First-principles data

PET-OMat, harmonic, at constant volume, on a structure that the potential relaxed and DFT didn't run on TaMnSi2 in Cmmm finished: lattice specific heat C_v at 298 K (harmonic phonons, ML potential) = 86.4 J/(mol K)
a learned potential, harmonic, at constant volume, without any electrons' part, on a structure that the potential relaxed and DFT didn't run on Rb2Sb3Te6 in C2/m finished: lattice specific heat C_v at 298 K (harmonic phonons, ML potential) = 270 J/(mol K)
a learned potential, harmonic, at constant volume, on a structure that the potential relaxed and DFT didn't run on Ta3Re2B2 in Cmmm finished: lattice specific heat C_v at 298 K (harmonic phonons, ML potential) = 144.2 J/(mol K)
a learned potential, harmonic, at constant volume, without any electrons' part, on a structure that the potential relaxed and DFT didn't run on Gd2SnGeO7 in Imma finished: lattice specific heat C_v at 298 K (harmonic phonons, ML potential) = 208 J/(mol K)
a learned potential, harmonic, at constant volume, without any electrons' part, on a structure that the potential relaxed and DFT didn't run on NaGdGeO4 in Pnma finished: lattice specific heat C_v at 298 K (harmonic phonons, ML potential) = 135.1 J/(mol K)
PET-OMat, harmonic, at constant volume, on a structure that the potential relaxed and DFT didn't run on BaVC in P4/nmm finished: lattice specific heat C_v at 298 K (harmonic phonons, ML potential) = 59.4 J/(mol K)
PET-MAD, harmonic, at constant volume, on a structure that the potential relaxed and DFT didn't run on Cu5TeS4 in P-3m1 finished: lattice specific heat C_v at 298 K (harmonic phonons, ML potential) = 230 J/(mol K)
a learned potential, harmonic, at constant volume, without any electrons' part, on a structure that the potential relaxed and DFT didn't run on magnesium fluoride (MgF2) in Pbcn finished: lattice specific heat C_v at 298 K (harmonic phonons, ML potential) = 59.4 J/(mol K); vs measured: MgF2 (tetragonal, P42/mnm): heat capacity 63.77 J/(mol K) (single crystal)
PET-MAD, harmonic, at constant volume, on a structure that the potential relaxed and DFT didn't run on Cu3SF in P31c finished: lattice specific heat C_v at 298 K (harmonic phonons, ML potential) = 114.5 J/(mol K)
PET-MAD, harmonic, at constant volume, on a structure that the potential relaxed and DFT didn't run on Ca2La3Ge5 in P2_1/c finished: lattice specific heat C_v at 298 K (harmonic phonons, ML potential) = 241 J/(mol K)
PET-OMat, harmonic, at constant volume, on a structure that the potential relaxed and DFT didn't run on Ca2Gd2O5 in C2/m finished: lattice specific heat C_v at 298 K (harmonic phonons, ML potential) = 191.7 J/(mol K)
a learned potential, harmonic, at constant volume, without any electrons' part, on a structure that the potential relaxed and DFT didn't run on IrO2 in Pa-3 finished: lattice specific heat C_v at 298 K (harmonic phonons, ML potential) = 50.7 J/(mol K); vs measured: IrO2 (P42/mnm): heat capacity 55.64 J/(mol K)
a learned potential, harmonic, at constant volume, without any electrons' part, on a structure that the potential relaxed and DFT didn't run on Ca4MnTe5 in I-4 finished: lattice specific heat C_v at 298 K (harmonic phonons, ML potential) = 240 J/(mol K)
PET-MAD, harmonic, at constant volume, on a structure that the potential relaxed and DFT didn't run on Pt3Zn5Sn2 in P-3m1 finished: lattice specific heat C_v at 298 K (harmonic phonons, ML potential) = 241 J/(mol K)
PET-MAD, harmonic, at constant volume, on a structure that the potential relaxed and DFT didn't run on Be2GeON2 in P-4m2 finished: lattice specific heat C_v at 298 K (harmonic phonons, ML potential) = 84.0 J/(mol K)
PET-OMat, harmonic, at constant volume, on a structure that the potential relaxed and DFT didn't run on Sr2ZnCoO4 in P3_121 finished: lattice specific heat C_v at 298 K (harmonic phonons, ML potential) = 172.0 J/(mol K)
PET-MAD, harmonic, at constant volume, on a structure that the potential relaxed and DFT didn't run on BaGa2TiO6 in R3m finished: lattice specific heat C_v at 298 K (harmonic phonons, ML potential) = 193 J/(mol K)
PET-OMat, harmonic, at constant volume, on a structure that the potential relaxed and DFT didn't run on Ba3FeTiN4 in C2/c finished: lattice specific heat C_v at 298 K (harmonic phonons, ML potential) = 187.2 J/(mol K)
PET-MAD, harmonic, at constant volume, on a structure that the potential relaxed and DFT didn't run on Ba2HfReN5 in Pnma finished: lattice specific heat C_v at 298 K (harmonic phonons, ML potential) = 176.4 J/(mol K)
PET-OMat, harmonic, at constant volume, on a structure that the potential relaxed and DFT didn't run on La2TiAu4O2 in I4/mmm finished: lattice specific heat C_v at 298 K (harmonic phonons, ML potential) = 210.6 J/(mol K)
a learned potential, harmonic, at constant volume, without any electrons' part, on a structure that the potential relaxed and DFT didn't run on In24MoAs7Te24 in Cm, element: Mo finished: lattice specific heat C_v at 298 K (harmonic phonons, ML potential) = 1350 J/(mol K)
a learned potential, harmonic, at constant volume, on a structure that the potential relaxed and DFT didn't run on Sc2Mo3GeSi3 in Pnma, element: Ge finished: lattice specific heat C_v at 298 K (harmonic phonons, ML potential) = 195.3 J/(mol K)
PET-MAD, harmonic, at constant volume, on a structure that the potential relaxed and DFT didn't run on BaSnNbN3 in Pna21 finished: lattice specific heat C_v at 298 K (harmonic phonons, ML potential) = 120.0 J/(mol K)
PET-OMat, harmonic, at constant volume, on a structure that the potential relaxed and DFT didn't run on NiW2O7 in C2/c finished: lattice specific heat C_v at 298 K (harmonic phonons, ML potential) = 186 J/(mol K)